DFT results

tetragonal Li2SrAg2 (I4/mmm) / phonons alone in PBEsol, at 300 K / mean free path of electrons at 300 K 13.5 nm